| compound | symmetry | method | remark | result |
|---|---|---|---|---|
| ErCuAl | #189 | r²SCAN | - | unit cell volume 165.5 Å³; number of formula units Z 3 |
| Cu4MoO5 | #102 | r²SCAN | - | unit cell volume 260.6 Å³; number of atoms in the cell 20; volume per atom 13.03 Å³ |
| Mn5SnO8 | #1 | r2SCAN+U | - | unit cell volume (Z = 2) 332.1 Å³ |
| La2MgPd3Sn4 | #115 | r²SCAN | - | unit cell volume 233.8 Å³; number of atoms in the cell 10 |
| SnGeSb2Se5 | #8 | PBE | - | unit cell volume 515.0 Å³; number of atoms in the cell 18 |
| TaNbP2 | #51 | SevenNet-l3i5 (machine-learned potential) | - | unit cell volume 128.8 Å³; number of atoms in the cell 8 |
| TiPt2Ga | #194 | SevenNet-l3i5 (machine-learned potential) | - | unit cell volume 130.9 Å³; number of formula units Z 2; volume per atom 16.37 Å³ |
| Yb | #225 | PBEsol | doubtful | unit cell volume (4 atoms) 147.6 Å³ |
| Ir2AlGa | #225 | r²SCAN | - | unit cell volume 218.3 Å³; number of atoms in the cell 16 |
| SrLaCuN2 | #107 | r²SCAN | - | unit cell volume (10 atoms) 179.1 Å³ |
| FeNbTe3 | P21/m | r2SCAN+rVV10 | - | unit cell volume 267.7 Å³; number of atoms in the cell 10 |
| A-type Lu2O3 | #164 | PBEsol | - | unit cell volume (Z = 1) 62.87 Å³ |
| YTlSTe | #160 | N12-SX | - | unit cell volume (hexagonal axes) 373.8 Å³; number of atoms in the cell 12; volume per atom 31.15 Å³ |
| Ga2AlP2Sb | #156 | SevenNet-0 (machine-learned potential) | - | unit cell volume (6 atoms) 139.3 Å³ |
| wurtzite ZnTe | #186 | Stillinger-Weber (force field) | - | unit cell volume (Z = 2) 113.5 Å³ |
| Lu4SnC2Sb | #187 | r²SCAN | - | unit cell volume (8 atoms) 162.6 Å³ |
| Cs2Rb2OCl2 | #139 | r2SCAN+rVV10 | - | unit cell volume 493.4 Å³; number of atoms in the cell 14; volume per atom 35.24 Å³ |
| Sc4RuPd2Zn | #12 | PBEsol | - | unit cell volume 274.5 Å³; number of formula units Z 2; volume per atom 17.16 Å³ |
| SrBi2Ta2O9 | #139 | r²SCAN | - | unit cell volume 376.3 Å³; number of formula units Z 2; volume per atom 13.44 Å³ |
| triclinic RuP4 | - | r²SCAN | - | unit cell volume (Z = 3) 234.1 Å³ |
| Li4CrGeO6 | C2 | r2SCAN+U | - | unit cell volume (24 atoms) 201.8 Å³ |
| La3Ni | #62 | r²SCAN | - | unit cell volume 488.0 Å³; number of atoms in the cell 16 |
| AgKH2 | #160 | vdW-DF3-opt2 | - | unit cell volume (hexagonal axes, Z = 3) 170.7 Å³; volume per atom 14.23 Å³ |
| K2HfF4BrCl | #8 | PBEsol | - | unit cell volume (18 atoms) 390.1 Å³ |